Q: What does r²SCAN give for a (100) slab of La₂SiO₄Se in Pbcm, orthorhombic (Se termination above La)?
A: The isotropic part of the surface stress tensor (positive for tension) is 1.4 N/m.

Task: estimate the r²SCAN+rVV10 result for a (110) slab of Ge₂SiS₄ in P2₁/c, monoclinic (GeS termination above S).
Answer: isotropic part of the surface stress tensor (positive for tension) 0.0 N/m